Calculated properties

Hf2AlN MAX phase in P63/mmc; r²SCANh; magnetization M: 0.00 μB per atom
tetragonal FrNaF2 in P4/nmm, no. 129; DFT-HSE06; calculated Eg: 6.88 eV
Ga0.938Mo0.062P in F-43m, random alloy; DFT-r2SCAN; volume: 20.3 Å3/atom
Rb2CaMgBr6 in Fm-3m; r²SCAN+rVV10; main component Vzz of the EFG tensor at Rb: 0.00 ×10²¹ V/m²; main component Vzz of the EFG tensor at Ca: 0.00 ×10²¹ V/m²; main component Vzz of the EFG tensor at Mg: 0.00 ×10²¹ V/m²; main component Vzz of the EFG tensor at Br: 12.3 ×10²¹ V/m²; asymmetry parameter of the electric field gradient at Br: 0.00; unsigned quadrupole coupling constant (QCC) of Br: 91.9 MHz
tetragonal W3P in I-42m, no. 121; r²SCAN+DMFT at 600 K with a fixed double counting, paramagnetic; paramagnetic DMFT band gap: 0.0 eV; mass renormalisation factor within DMFT: 1.08; DMFT electronic specific heat coefficient per formula unit: 5.6 mJ/(mol K²); maximum DMFT instantaneous local moment √⟨m_z²⟩: 1.71 μ_B; largest dynamically screened local magnetic moment along a single axis in the paramagnetic phase (DMFT): 0.08 μ_B; vs measured: W3P (I-4): band gap = 0 eV (a metal, no gap)
monoclinic Ba2GaGeN in P21/m, no. 11; r²SCAN with spin–orbit coupling (remark: The undoped crystal's own electrons and holes change the coefficient by 10 μV/K or more up to 10¹⁹ per cm³ at 300 K, up to 10²⁰ at 600 K and up to 10²⁰ at 900 K, and the second set's often at heavier doping and lower temperature too. Those values hang on the gap, and on giving electrons and holes the same relaxation time. r2SCAN usually makes a gap too narrow. HSE06 gives these bands a gap of 0.37 eV); intrinsic carrier concentration ni at T = 300 K: 2.6e+18 per cm³; intrinsic carrier concentration ni at T = 600 K: 2.1e+19 per cm³; intrinsic carrier concentration ni at T = 900 K: 5.5e+19 per cm³
KRbZrClI3Br2 in P1; DFT (LDA); volume: 33.8 Å3/atom
tetragonal ordered Sr0.2Ca0.8Ag in P4/mmm, no. 123, +1% biaxial strain parallel to (001); DFT-PBEsol; volume: 25.3 Å3/atom